Compound  Symmetry  System  Theory  Remark  Result
gold gallium germanide Au6Ga2Ge  C2/m  -  DFT (r2SCAN)  -  reflectance at a wavelength of 450 nm 70 %; reflectance at a wavelength of 550 nm 74 %; reflectance at a wavelength of 633 nm 76 %; reflectance at a wavelength of 650 nm 76 %
AgCrS2  R3m  -  DFT (r2SCAN)  without LO-TO splitting  highest phonon wavenumber at q = 0 (without LO–TO splitting) 385 cm-1
scandium zirconium selenide Sc2ZrSe  Cmcm  -  DFT (r2SCAN)  -  volume-normalized absorption cross section of a small nanosphere in water (400–700 nm) 17 μm²/μm³; volume-normalized absorption cross section of a small nanosphere in water (700–1350 nm) 6.1 μm²/μm³
Zn3SSeTe  Imm2  -  DFT-PBEsol  -  formation enthalpy -0.59 eV per atom
La2Zn4Ga3Si  P-4m2  -  DFT (r2SCAN)  -  average QTAIM charge of La 1.47 e; average QTAIM charge of Zn -0.23 e; average QTAIM charge of Ga -0.47 e; average QTAIM charge of Si -0.62 e
potassium indium chromium chloride KIn2CrCl6  P21/c  -  r2SCAN+U+rVV10  -  electron occupation of the 3p subshell per potassium atom 6.0; mean energy of the filled potassium 3p states measured from the valence band edge -12.95 eV; electron occupation of the 5s subshell per indium atom 1.9; mean energy of the filled indium 5s states measured from the valence band edge -1.99 eV; electron occupation of the 5p subshell per indium atom 0.8; electron occupation of the 3d subshell per chromium atom 4.4
MnCo2Ga4  P4/mmm  -  DFT (r2SCAN)  -  atomic volume 13.7 Å³ per atom
Ir2AsO5  P21/c  -  r2SCAN+rVV10  -  magnetization M 0.00 μB per atom
C15 TiCo2  -  applied [001]–[110] shear of +3.6%  PET-MAD-S 1.6 (machine-learned potential)  -  frequency of the lowest Γ-point optical mode (negative values denote imaginary frequencies) 23.34 cm-1
PdTaF6  C2/m  sheet, 2 layers  DFT (LDA)  doubtful: the average over energy may be far from the value at the Fermi level itself, and can even change the other way  DOS near EF (about ±0.2 eV) 0.644 states/eV per atom
lead rhodium fluoride Pb2RhF8  P-1  -  DFT (r2SCAN)  -  electron band mass 13.00 m₀
D019 MoCo3  -  vanadium-for-Co substitution, 1/18 substitution  r2SCAN+rVV10  -  DOS near EF (about ±0.4 eV) 0.728 states/eV per atom; spin polarisation of the electronic states near the Fermi level 0.34 %; total spin magnetic moment of the cell 11.51 μ_B; largest on-site spin moment 1.065 μ_B
cesium silver telluride CsAgTe2  C2/m  -  r2SCAN+rVV10  -  me* at 19° from the (100) plane normal 0.18 m₀; electron effective mass along the b axis 1.1 m₀; electron effective mass at 19° from the c axis 1.7 m₀
tin chloride SnCl3  C2/m  at 8 GPa  r2SCAN+D3(BJ)  doubtful: the cells may differ in a second way, such as a distortion that only some of them made, so their differences needn't come from the stated change  frequency of the lowest Γ-point optical mode (negative values denote imaginary frequencies) -34.14 cm-1
lead bromide PbBr3  C2/m  -  hybrid DFT (HSE06)  -  calculated lowest direct bandgap 2.67 eV; calculated electronic band gap Eg with SOC included 2.48 eV; calculated direct gap Eg,dir with spin-orbit coupling included 2.56 eV
barium strontium plutonium oxide BaSrPuO6  P312  -  DFT (r2SCAN)  -  Sr quadrupolar coupling constant CQ (absolute value) 65.4 MHz; highest zero-field quadrupole resonance frequency of the Sr nuclei 10.9 MHz; oxygen electric field gradient (Vzz) 5.26 ×10²¹ V/m²; EFG asymmetry parameter η at the O site 0.26; O quadrupolar coupling constant CQ (absolute value) 3.26 MHz; highest zero-field quadrupole resonance frequency of the O nuclei 0.964 MHz
strontium silver vanadium oxide SrAg2V4O12  P4/nbm  Sr 3d5/2 photoelectron line  hybrid DFT (HSE06)  -  VBM-referenced binding energy (BE) 129.66 eV
IrSiGe  Pmn21  -  PET-OMat-S (machine-learned potential)  -  atomic volume 16.6 Å³ per atom
LuBiO3  Pnma  Sn on Bi's site, in the growth that favours it most  r2SCAN with HSE06 band edges  -  formation energy in the 0 charge state with the Fermi level at the valence band maximum 1.91 eV; formation energy in the -1 charge state with the Fermi level at the valence band maximum 3.63 eV
Ba5TeS4  C2/m  -  r2SCAN with spin–orbit coupling  -  σ/τ (undoped, best-conducting axis, 900 K) 7.5e-05 ×10¹⁸ per Ω m s; undoped σ/τ along the second-best conducting axis at 900 K 4.7e-05 ×10¹⁸ per Ω m s; σ3/τ (undoped, 900 K) 4.5e-05 ×10¹⁸ per Ω m s
beta-Sr2SiO4  P21/c  -  diffusion Monte Carlo on cohesion (with LDA's fixed nodes, against r2SCAN)  -  DMC correction to E_coh -0.05 eV per atom
C7H8CuIN2O2  P-1  -  r2SCAN+rVV10  -  elastic stiffness constant C24 -16.3 GPa; elastic stiffness constant C25 5.1 GPa; elastic stiffness constant C26 -8.3 GPa; elastic stiffness constant C34 -6.9 GPa; elastic stiffness constant C35 -3.8 GPa; elastic stiffness constant C36 -0.5 GPa
CaMnBr5Cl  P1  -  r2SCAN+rVV10  doubtful  hole effective mass (harmonic mean over directions) 1.785 m₀
lanthanum cerium mercury oxide LaCeHgO2  I4mm  -  DFT (r2SCAN)  -  average interband contribution to Im(ε) in the 800–2500 nm range 14